Crystal  Space group  Method  Result
CCTO (CaCu₃O₁₂Ti₄)  -  r2SCAN shifted to the HSE06 gap  threshold energy for direct absorption of 10 per micrometer 3.62 eV; optical absorption coefficient for vertical transitions at a wavelength of 589 nm 0.00 per μm; photovoltaic efficiency limit of a 0.5 μm film from direct optical transitions 1.2 %
pyrochlore Eu₂Hf₂O₇  -  r2SCAN shifted to the HSE06 gap  threshold energy for direct absorption of 10 per micrometer 3.26 eV; optical absorption coefficient for vertical transitions at a wavelength of 589 nm 0.00 per μm; photovoltaic efficiency limit of a 0.5 μm film from direct optical transitions 3.3 %
Rb4BaU3O12  Im-3m  r2SCAN shifted to the HSE06 gap  threshold energy for direct absorption of 10 per micrometer 4.21 eV; optical absorption coefficient for vertical transitions at a wavelength of 589 nm 0.00 per μm; photovoltaic efficiency limit of a 0.5 μm film from direct optical transitions 0.0 %
Cs2NaDyBr6  Fm-3m  r2SCAN+rVV10 shifted to the HSE06 gap  threshold energy for direct absorption of 10 per micrometer 5.87 eV; optical absorption coefficient for vertical transitions at a wavelength of 589 nm 0.00 per μm; photovoltaic efficiency limit of a 0.5 μm film from direct optical transitions 0.0 %
CaCr₂LaO₆  Pmn2₁, No. 31  r2SCAN+U shifted to the HSE06 gap  threshold energy for direct absorption of 10 per micrometer 1.69 eV; photovoltaic efficiency limit of a 0.5 μm film from direct optical transitions 27.2 %
Suzuki-phase Cl₈FeNa₆  -  r2SCAN+U shifted to the HSE06 gap  threshold energy for direct absorption of 10 per micrometer 6.05 eV; optical absorption coefficient for vertical transitions at a wavelength of 589 nm 0.00 per μm; photovoltaic efficiency limit of a 0.5 μm film from direct optical transitions 0.0 %
Ba₂NaNpO₆  Fm3̄m, No. 225  r2SCAN shifted to the HSE06 gap  threshold energy for direct absorption of 10 per micrometer 4.25 eV; optical absorption coefficient for vertical transitions at a wavelength of 589 nm 0.00 per μm; photovoltaic efficiency limit of a 0.5 μm film from direct optical transitions 0.4 %
BaBr₈Rb₆  Fm3̄m, No. 225  r2SCAN+rVV10 shifted to the HSE06 gap  threshold energy for direct absorption of 10 per micrometer 6.45 eV; optical absorption coefficient for vertical transitions at a wavelength of 589 nm 0.00 per μm; photovoltaic efficiency limit of a 0.5 μm film from direct optical transitions 0.0 %
F₆InY  Fm3̄m, No. 225  r2SCAN shifted to the HSE06 gap  threshold energy for direct absorption of 10 per micrometer 9.03 eV; optical absorption coefficient for vertical transitions at a wavelength of 589 nm 0.00 per μm; photovoltaic efficiency limit of a 0.5 μm film from direct optical transitions 0.0 %
NaIrCdH6  F-43m  r2SCAN shifted to the HSE06 gap  threshold energy for direct absorption of 10 per micrometer 5.52 eV; optical absorption coefficient for vertical transitions at a wavelength of 589 nm 0.00 per μm; photovoltaic efficiency limit of a 0.5 μm film from direct optical transitions 0.0 %
RbCl  Pm-3m  r2SCAN+rVV10 shifted to the HSE06 gap  threshold energy for direct absorption of 10 per micrometer 7.44 eV; optical absorption coefficient for vertical transitions at a wavelength of 589 nm 0.00 per μm; photovoltaic efficiency limit of a 0.5 μm film from direct optical transitions 0.0 %
Br₂Cs₂F₄Pd  I4/mmm, No. 139  r2SCAN+rVV10 shifted to the HSE06 gap  threshold energy for direct absorption of 10 per micrometer 2.07 eV; photovoltaic efficiency limit of a 0.5 μm film from direct optical transitions 20.6 %